First-principles data

compound; space group; system; method; result
Cd5Sn3Se8; R-3m; -1.5% biaxial strain in the (0001) plane; r²SCAN; "density of states within about 0.4 eV of the Fermi energy 0.135 states/eV per atom; total energy per atom referenced to zero strain 3.366 meV atom⁻¹; avg. in-plane stress (+ = tension) -1.486 GPa"
Pt2Ni2Cu2Al9 intermetallic; P-3m1, #164; gallium substituting for aluminum (Ga_Al) (next to 6 Ni), 1 in 27; GAM; density of states within about 0.4 eV of the Fermi energy 0.238 states/eV per atom